- LiNdSe₂ (P3m1): r²SCAN+rVV10 unit cell volume (Z = 1) 107.9 Å³, volume per atom 26.98 Å³
- Sc₄AsPSe₂ (P2/m): PBEsol cell volume 154.8 Å³, number of atoms in the cell 8, volume per atom 19.35 Å³